Calculated properties

## A15 trichromium silicide
optB86b-vdW results
local spin moment on Cr: 0.00 Bohr magnetons

## L12 CrPt3 in Pm-3m
vdW-DF3-opt2 results
local spin moment on Cr: 2.68 Bohr magnetons
local spin moment on Pt: 0.03 Bohr magnetons
measured: ordered moment = 2.22 μB (for Cr, 300 K, ordered alloy), ordered moment = 0.27 μB (Cu3Au (L1_2) type, for Pt, 298 K, antiparallel to Cr moment, neutron diffraction)